DFT results

| Compound | Symmetry | Method | Remark | Result | observed |
|---|---|---|---|---|---|
| bismuth molybdenum oxide BiMoO4 | Pna2_1 | r²SCAN | the magnetic order is undecided | largest atomic moment 0.48 μB; magnetisation 0.13 T; lead of parallel spins over the best other order 2 meV per magnetic atom | - |
| bismuth osmium technetium oxide BiOsTcO6 | P-31c | r²SCAN | - | largest atomic moment 1.60 μB; magnetisation 0.00 T; lead of parallel spins over the best other order -140 meV per magnetic atom | - |
| BaNiIr2 intermetallic | R3m | r²SCAN | the magnetic order is undecided | largest atomic moment 0.55 μB; magnetisation 0.00 T; size of the spin polarisation at Fermi level 0.00 %; lead of parallel spins over the best other order -3 meV per magnetic atom | - |
| manganese vanadium oxide Mn2VO5 | C2/c | r2SCAN+U | - | largest atomic moment 4.11 μB; magnetisation 0.00 T; lead of parallel spins over the best other order -12 meV per magnetic atom | - |
| Mn2As (dimanganese arsenide) | F-43m | r²SCAN | - | largest atomic moment 3.79 μB; magnetisation 0.24 T; size of the spin polarisation at Fermi level 98 % | Mn2As (phase not stated): ordered moment = 3.5 μB (for Mn, site II, neutron diffraction) |
| NiAs2S4 | C2/m | r2SCAN+rVV10 | the magnetic order is undecided | largest atomic moment 1.37 μB; magnetisation 0.05 T; lead of parallel spins over the best other order -18 meV per magnetic atom | - |
| niobium vanadium telluride Nb2VTe4 | C2/m | r²SCAN | - | largest atomic moment 2.31 μB; magnetisation 0.00 T; size of the spin polarisation at Fermi level 0.00 %; lead of parallel spins over the best other order -12 meV per magnetic atom | - |
| TiIn2Sn | P2/m | r²SCAN | - | largest atomic moment 0.81 μB; magnetisation 0.00 T; size of the spin polarisation at Fermi level 0.00 %; lead of parallel spins over the best other order -19 meV per magnetic atom | - |